* FeB-type HfSi: r2SCAN meta-GGA energy of cohesion 6.41 eV/atom
* brannerite-type MgV2O6 in C2/m: r2SCAN meta-GGA energy of cohesion 5.78 eV/atom